First-principles data

[PBE] fluorite-type scandium dihydride (Fm-3m, No. 225): cell volume (12 atoms) = 108.8 Å³, volume per atom = 9.070 Å³
[r2SCAN+rVV10] In2ScLaO6 (R-3, No. 148): cell volume (hexagonal axes, 30 atoms) = 450.4 Å³
[PBEsol] Be2Mg3Se2Te3 (R3m): cell volume (hexagonal axes, Z = 3) = 779.2 Å³
[PBE] Sr5Si3 (I4/mcm, No. 140): cell volume (32 atoms) = 1037 Å³
[r2SCAN] Rb2HfF6 (C2/m): cell volume = 351.0 Å³, number of formula units Z = 2
[r2SCAN] ordered Mg0.25Zn0.75Te (Pm, No. 6): cell volume = 239.0 Å³, number of atoms in the cell = 8, volume per atom = 29.87 Å³
[PBEsol] Ti3Ni2Si (Fd-3m): cell volume = 1290 Å³, number of atoms in the cell = 96
[r2SCAN+rVV10] Ti2CSb2 (R-3m, No. 166): cell volume (hexagonal axes, 15 atoms) = 281.1 Å³